| crystal | method | result |
|---|---|---|
| CaS(100) with an Al(100) overlayer | r2SCAN+rVV10 | shortest interatomic distance across the interface 2.72 Å; interfacial dipole energy 1.58 eV |
| KTbS2(10-14) with a Cu(111) overlayer, fit 3 | r2SCAN+rVV10 | shortest interatomic distance across the interface 2.39 Å; interfacial dipole energy 1.96 eV |
| PbPo(111) with a Pt(111) overlayer | r2SCAN+rVV10 | shortest interatomic distance across the interface 2.68 Å; interfacial dipole energy 2.18 eV |
| I4/mcm Hf2Si(001) on Fd-3m C(100) | r2SCAN+rVV10 | shortest interatomic distance across the interface 2.10 Å |
| Fm-3m TiN(100) on Fm-3m Li3Sb(110), fit 2 | r2SCAN+rVV10 | shortest interatomic distance across the interface 1.98 Å; interfacial dipole energy -1.13 eV |
| Rb2P3(111) with a Cu(111) overlayer | r2SCAN+rVV10 | shortest interatomic distance across the interface 2.29 Å; interfacial dipole energy 2.74 eV |
| SiSe2(110) with a MoN(10-10) overlayer | r2SCAN+rVV10 | shortest interatomic distance across the interface 2.58 Å |
| Ge(110) with a Cu3NbS4(110) overlayer | r2SCAN+rVV10 | shortest interatomic distance across the interface 2.35 Å |
| BaMg2As2(0001) with a LaB6(111) overlayer | r2SCAN+rVV10 | shortest interatomic distance across the interface 2.36 Å; interfacial dipole energy 0.590 eV |
| BaGeO3(001) with an YSi(111) overlayer | r2SCAN+rVV10 | shortest interatomic distance across the interface 2.24 Å; interfacial dipole energy 2.00 eV |
| Si(100) with a BaHfN2(001) overlayer | r2SCAN+rVV10 | shortest interatomic distance across the interface 1.71 Å; interfacial dipole energy -2.74 eV |
| BaNiO3(11-20) with a Na(100) overlayer | r2SCAN+rVV10 | shortest interatomic distance across the interface 2.23 Å; interfacial dipole energy -1.65 eV |
| Cs2HgO2(001) with a Mo2N(001) overlayer | r2SCAN+rVV10 | shortest interatomic distance across the interface 1.76 Å; interfacial dipole energy 0.88 eV |
| Ge2Sb2Te5(0001) with a NbSe2(0001) overlayer | r2SCAN+rVV10 | shortest interatomic distance across the interface 3.43 Å; interfacial dipole energy 1.01 eV |
| InI(010) with a Mo3Te4(11-20) overlayer | r2SCAN+rVV10 | shortest interatomic distance across the interface 2.89 Å; interfacial dipole energy 0.514 eV |
| CaCN2(01-12) with a NbAs2(10-1) overlayer | r2SCAN+rVV10 | shortest interatomic distance across the interface 2.60 Å; interfacial dipole energy 1.02 eV |
| BaTi2O5(10-1) with an Au2O3(110) overlayer | r2SCAN+rVV10 | shortest interatomic distance across the interface 1.95 Å; interfacial dipole energy 0.466 eV |
| CsBr(110) with a Ti(0001) overlayer | r2SCAN+rVV10 | shortest interatomic distance across the interface 2.78 Å; interfacial dipole energy 3.54 eV |
| Sn2S3(001) with a TiW(111) [bcc (111)] overlayer | r2SCAN+rVV10 | shortest interatomic distance across the interface 2.34 Å; interfacial dipole energy -1.72 eV |
| RbSmO2(0001) with a Ti2AlC(0001) overlayer | r2SCAN+rVV10 | shortest interatomic distance across the interface 4.14 Å; interfacial dipole energy 3.12 eV |
| CdSnP2(100) with a Cd(10-10) overlayer | r2SCAN+rVV10 | shortest interatomic distance across the interface 2.53 Å; interfacial dipole energy -0.56 eV |
| Sr2TiO4(001) with a cubic TaN(100) overlayer | r2SCAN+rVV10 | shortest interatomic distance across the interface 1.99 Å; interfacial dipole energy 1.62 eV |
| NbP(001) with a Li(100) overlayer | r2SCAN+rVV10 | shortest interatomic distance across the interface 2.44 Å |
| Im-3m Cr(100) on Fd-3m MgAl2O4(100), fit 2 | r2SCAN+rVV10 | shortest interatomic distance across the interface 1.89 Å |
| PbSe(100) with a RuAl(110) overlayer | r2SCAN+rVV10 | shortest interatomic distance across the interface 2.48 Å |
| tetragonal GeO2(100) with a ZrRu(100) overlayer | r2SCAN+rVV10 | shortest interatomic distance across the interface 1.93 Å; interfacial dipole energy -1.59 eV |
| BP(110) with an YPt2(110) overlayer | r2SCAN+rVV10 | shortest interatomic distance across the interface 2.22 Å; interfacial dipole energy -1.17 eV |
| Fm-3m Ir(100) on P42/nmc ZrO2(001), fit 2 | r2SCAN+rVV10 | shortest interatomic distance across the interface 2.01 Å; interfacial dipole energy 0.631 eV |
| hexagonal CuAlO2(10-10) with a WN(10-12) overlayer | r2SCAN+rVV10 | shortest interatomic distance across the interface 1.98 Å; interfacial dipole energy 0.73 eV |
| NdRhO3(011) with a Pd2Si(11-21) overlayer | r2SCAN+rVV10 | shortest interatomic distance across the interface 1.64 Å; interfacial dipole energy 1.54 eV |
| P42/mnm RuO2(110) on Fm-3m K2PdCl6(100) | r2SCAN+rVV10 | shortest interatomic distance across the interface 2.31 Å; interfacial dipole energy 0.56 eV |
| P-3m1 Ag2F(10-10) on R-3c Al2O3(11-23) | r2SCAN+rVV10 | shortest interatomic distance across the interface 1.71 Å; interfacial dipole energy 0.0327 eV |